Sn6Ge5Si (space group P3m1) / PET-MAD-S 1.6 (machine-learned potential) / volume of the conventional unit cell 347.3 Å³ / number of atoms in the cell 12
ZnGeTeO6 (space group P312, #149) / HSE / cell volume 97.47 Å³ / number of formula units Z 1